Calculations on CuIn₂Mg (space group Cmcm, no. 63) with r2SCAN yield an elastic constant C44 of 32.5 GPa, an elastic constant C55 of 44.8 GPa and an elastic constant C66 of 13.9 GPa. With r²SCAN+rVV10 with HSE06 band edges, we obtain for interstitial Ba in Ba₂OTe (space group P4/nmm, no. 129) (in the growth limit that most favours this defect) a ΔE_f(q = 0) with the Fermi energy at the VBM of 2.89 eV, a ΔE_f(q = -1) with the Fermi energy at the VBM of 5.75 eV and a ΔE_f(q = -2) with the Fermi energy at the VBM of 8.97 eV. With r2SCAN, we obtain for a (10-10) slab of Al₃Cu₂PtZr₃ (space group P-62m, no. 189) (t_film = 11.4 Å) a calculated band-gap energy of 0.00 eV. Calculations on Cs₄Mg₂PbSn (space group Amm2, no. 38) with r²SCAN shifted to the HSE06 gap + spin-orbit coupling yield a zero-frequency electronic refractive index of 3.30, an electronic part of the relative permittivity (ε_el) of 10.9, a 589 nm refractive index of 2.65, a long-wavelength Δn of 0.619, a birefringence at 589 nm of 0.415 and a photon energy hν at the 1 per micron onset of direct absorption of 0.77 eV. Calculations on Cu2Ag2Zn (space group I4/mmm) with PET-OMat-S (machine-learned potential) yield a lowest q = 0 optical phonon frequency ν_opt (minus sign if imaginary) of 85.29 cm^-1. With r²SCAN+rVV10, we obtain for P-6m2 WN(10-10) on Pnma LaAsTe(001) a minimum distance across the interface d_min of 2.54 Å and an interface dipole (ID) of 1.15 eV. With r2SCAN, we obtain for Li₄O₅Po (space group P-1, no. 2) a formation energy relative to the convex hull of 0.0 meV atom⁻¹, a cohesive energy of the solid of 3.93 eV per atom, a density ρ of 5.38 g/cc and an E_form (SOC) of -1.595 eV per atom. With r2SCAN, we obtain for PtCu (space group P-6m2) a real part of the dielectric constant at a wavelength of 633 nm of -9.8 and a dielectric loss factor ε″ at 633 nm wavelength of 18. With WC, we obtain for CaO₆WZn₂ (space group R3, no. 146) an average volume per atom of 11.8 A^3/atom. Calculations on MoRh₆Ta (space group P-6m2, no. 187) with r2SCAN yield a density of states at the Fermi level with spin-orbit coupling of 0.60 per eV per atom. With PBEsol, we obtain for Ag3In2 (space group Fddd) an average volume per atom of 19.4 A^3/atom. With HSE06, we obtain for the Zn–Ni complex (Zn_Si–Niᵢ) in c-silicon (remark: another spin is within 0.1 eV) a spin magnetic moment in the 0 charge state of 2 μB.